rhombohedral AlFe8Zr3 (space group R3m, No. 160) / r2SCAN meta-GGA / C11 255 GPa / C12 89.9 GPa / C13 79.2 GPa / C33 264 GPa / C44 72.4 GPa / C14 -13.4 GPa